Compound, Symmetry, Method, Remark, Result
tetragonal scheelite BiVO4, I41/a, DFT-PBEsol, -, cell volume 301.8 Å³; number of formula units Z 4
La₂CdSi, "Fm-3m, No. 225", BLYP, -, unit-cell volume 473.1 Å³; number of atoms in the cell 16; volume per atom 29.57 Å³
pyrite-type palladium dinitride, "Pa-3, No. 205", SevenNet-l3i5 (machine-learned potential), -, unit-cell volume (12 atoms) 134.1 Å³
GaB₂P₂Sb, "P3m1, No. 156", DFT-PBEsol, -, cell volume (Z = 1) 98.79 Å³
CuScO₂ (copper scandium oxide), "R3m, No. 160", DFT-PBEsol, -, cell volume (hexagonal axes) 147.7 Å³; number of formula units Z 3
ScSbO₄, "P2₁/c, No. 14", r²SCAN+rVV10, -, cell volume (12 atoms) 140.9 Å³; volume per atom 11.74 Å³
In₃Ga₂P₅, "Imm2, No. 44", DFT-PBE, -, conventional cell volume 481.7 Å³; number of formula units Z 2
Y₂Pd₂Zn₃, "C2/m, No. 12", DFT (r2SCAN), -, conventional cell volume 262.2 Å³; number of formula units Z 2; volume per atom 18.73 Å³
Sr₂Co₃O₈, "P-1, No. 2", r²SCAN+U, -, conventional cell volume (13 atoms) 156.4 Å³
Ba2FeNbO6, P4/mmm, DFT-PBEsol, not the ground state, unit cell volume (10 atoms) 130.2 Å³
MnCoSb₂As₂, "Pm, No. 6", PET-OMat-S (machine-learned potential), -, unit cell volume (Z = 1) 108.7 Å³
Zn₂NH, "Fddd, No. 70", DFT (r2SCAN), -, unit cell volume 329.5 Å³; number of atoms in the cell 32